First-principles data

tetragonal WBO4 in I-4 by BLYP => unit-cell volume (12 atoms) 209.2 Å³
rhombohedral AgLaO2 in R-3m by r2SCAN => unit-cell volume (hexagonal axes) 233.0 Å³, number of atoms in the cell 12